ordered ZrBr<sub>0.5</sub>Cl<sub>1.5</sub> (space group No. 187) was studied in r2SCAN+rVV10, where its V<sub>zz</sub> at the Br nucleus equals 6.49 ×10²¹ V/m², its EFG asymmetry parameter η at the Br site equals 0.00, its Br quadrupolar coupling constant C<sub>Q</sub> (absolute value) equals 48.4 MHz and its highest nuclear quadrupole resonance frequency of bromine equals 24.2 MHz. Within r2SCAN meta-GGA, Sc<sub>7</sub>SbS<sub>5</sub> (space group No. 63) is found to have a V<sub>zz</sub> at the Sb nucleus of -11.0 ×10²¹ V/m², an EFG asymmetry parameter η at the Sb site of 0.71, a Sb quadrupolar coupling constant C<sub>Q</sub> (absolute value) of 145 MHz and a highest nuclear quadrupole resonance frequency of antimony of 40.2 MHz. Mg<sub>2</sub>NiO<sub>3</sub> (space group No. 12) was studied in r2SCAN+U, where its V<sub>zz</sub> at the Ni nucleus equals 0.066 ×10²¹ V/m², its EFG asymmetry parameter η at the Ni site equals 0.47, its Ni quadrupolar coupling constant C<sub>Q</sub> (absolute value) equals 0.260 MHz and its highest nuclear quadrupole resonance frequency of nickel equals 0.135 MHz. CaFe2CmO6 (space group P-1) was studied in r2SCAN+U, where its V<sub>zz</sub> at the Ca nucleus equals -2.40 ×10²¹ V/m², its EFG asymmetry parameter η at the Ca site equals 0.02, its Ca quadrupolar coupling constant C<sub>Q</sub> (absolute value) equals 2.36 MHz and its highest nuclear quadrupole resonance frequency of calcium equals 0.507 MHz. Within r2SCAN+rVV10, SnBS<sub>3</sub> (space group No. 14) is found to have a V<sub>zz</sub> at the Sn nucleus of -9.71 ×10²¹ V/m², an EFG asymmetry parameter η at the Sn site of 0.70, a V<sub>zz</sub> at the B nucleus of 0.35 ×10²¹ V/m², an EFG asymmetry parameter η at the B site of 0.49, a B quadrupolar coupling constant C<sub>Q</sub> (absolute value) of 0.340 MHz and a highest nuclear quadrupole resonance frequency of boron of 0.177 MHz. Within r2SCAN+rVV10, CSO3ClF3 (space group P21/c) is found to have a V<sub>zz</sub> at the C nucleus of -0.36 ×10²¹ V/m², an EFG asymmetry parameter η at the C site of 0.39, a V<sub>zz</sub> at the S nucleus of -8.52 ×10²¹ V/m², an EFG asymmetry parameter η at the S site of 0.61, a S quadrupolar coupling constant C<sub>Q</sub> (absolute value) of 14.3 MHz and a highest nuclear quadrupole resonance frequency of sulfur of 7.58 MHz. Within r2SCAN+rVV10, WOTe<sub>7</sub>Br<sub>5</sub> (space group No. 54) is found to have a V<sub>zz</sub> at the W nucleus of -16.2 ×10²¹ V/m², an EFG asymmetry parameter η at the W site of 0.33, a V<sub>zz</sub> at the O nucleus of 0.72 ×10²¹ V/m², an EFG asymmetry parameter η at the O site of 0.80, an O quadrupolar coupling constant C<sub>Q</sub> (absolute value) of 0.444 MHz and a highest nuclear quadrupole resonance frequency of oxygen of 0.121 MHz. Within r2SCAN+U, La<sub>2</sub>Ti<sub>3</sub>VO<sub>10</sub> (space group No. 21) is found to have a V<sub>zz</sub> at the La nucleus of -9.27 ×10²¹ V/m², an EFG asymmetry parameter η at the La site of 0.26, a La quadrupolar coupling constant C<sub>Q</sub> (absolute value) of 46.2 MHz and a highest nuclear quadrupole resonance frequency of lanthanum of 9.83 MHz. Within r2SCAN meta-GGA, La3Ta2As2N4 (space group I4/mmm) is found to have a V<sub>zz</sub> at the Ta nucleus of 52.6 ×10²¹ V/m², an EFG asymmetry parameter η at the Ta site of 0.00, a Ta quadrupolar coupling constant C<sub>Q</sub> (absolute value) of 4032 MHz, a highest nuclear quadrupole resonance frequency of tantalum of 864 MHz, a V<sub>zz</sub> at the As nucleus of 2.84 ×10²¹ V/m² and an EFG asymmetry parameter η at the As site of 0.00. NiCu<sub>5</sub>Zn (space group No. 8) was studied in r2SCAN meta-GGA, where its V<sub>zz</sub> at the Zn nucleus equals -0.94 ×10²¹ V/m², its EFG asymmetry parameter η at the Zn site equals 0.08, its Zn quadrupolar coupling constant C<sub>Q</sub> (absolute value) equals 2.78 MHz and its highest nuclear quadrupole resonance frequency of zinc equals 0.833 MHz. Within r2SCAN+rVV10, Na<sub>4</sub>BaBi<sub>2</sub> (space group No. 166) is found to have a V<sub>zz</sub> at the Ba nucleus of 0.99 ×10²¹ V/m², an EFG asymmetry parameter η at the Ba site of 0.00, a Ba quadrupolar coupling constant C<sub>Q</sub> (absolute value) of 5.65 MHz, a highest nuclear quadrupole resonance frequency of barium of 2.83 MHz, a V<sub>zz</sub> at the Bi nucleus of 6.72 ×10²¹ V/m² and an EFG asymmetry parameter η at the Bi site of 0.00. CsRbThCl₆ (space group #163) was studied in r2SCAN+rVV10, where its V<sub>zz</sub> at the Cl nucleus equals 2.74 ×10²¹ V/m², its EFG asymmetry parameter η at the Cl site equals 0.31, its Cl quadrupolar coupling constant C<sub>Q</sub> (absolute value) equals 5.40 MHz and its highest nuclear quadrupole resonance frequency of chlorine equals 2.75 MHz. Within r2SCAN meta-GGA, NiRhSn (space group P4/nmm) is found to have a V<sub>zz</sub> at the Sn nucleus of -4.25 ×10²¹ V/m² and an EFG asymmetry parameter η at the Sn site of 0.00. GdC6N9 (space group Cmcm) was studied in r2SCAN meta-GGA, where its V<sub>zz</sub> at the Gd nucleus equals -15.6 ×10²¹ V/m², its EFG asymmetry parameter η at the Gd site equals 0.16, its Gd quadrupolar coupling constant C<sub>Q</sub> (absolute value) equals 479 MHz and its highest nuclear quadrupole resonance frequency of gadolinium equals 240 MHz. Pt<sub>6</sub>Zn<sub>2</sub>B (space group No. 225) was studied in r2SCAN meta-GGA, where its V<sub>zz</sub> at the Zn nucleus equals 0.00 ×10²¹ V/m² and its V<sub>zz</sub> at the B nucleus equals 0.00 ×10²¹ V/m². Within r2SCAN meta-GGA, Ca<sub>10</sub>(PO<sub>4</sub>)<sub>6</sub>S (space group No. 147) is found to have a V<sub>zz</sub> at the P nucleus of -0.64 ×10²¹ V/m², an EFG asymmetry parameter η at the P site of 0.88, a V<sub>zz</sub> at the S nucleus of 4.90 ×10²¹ V/m², an EFG asymmetry parameter η at the S site of 0.00, a S quadrupolar coupling constant C<sub>Q</sub> (absolute value) of 8.23 MHz and a highest nuclear quadrupole resonance frequency of sulfur of 4.11 MHz.